Calculated properties

ReTaTi2 (Fm-3m) by r2SCAN → unit-cell volume (16 atoms) 257.6 Å³
AgCo5Cu (I4mm) by PBEsol → unit-cell volume (14 atoms) 161.0 Å³, volume per atom 11.50 Å³
VRuSi (F-43m) by LDA → unit-cell volume (Z = 4) 177.2 Å³
Ta3V2C5 (C2/m) by PET-OMAD-S (machine-learned potential) → unit-cell volume (20 atoms) 203.4 Å³, volume per atom 10.17 Å³
GeP4SnZn2 (I-4) by HSE06 → volume of the conventional unit cell 342.5 Å³, number of formula units Z 2
InMg2Rh3 (P4/mmm) by PBEsol → cell volume V 91.08 Å³, number of atoms in the cell 6, volume per atom 15.18 Å³
Br6CaIn2Sn (R3) by r2SCAN+rVV10 → volume of the unit cell (hexagonal axes) 1048 Å³, number of formula units Z 3, volume per atom 34.92 Å³
AlCoGaO4 (Imma) by r2SCAN+U → volume of the conventional unit cell 278.9 Å³, number of atoms in the cell 28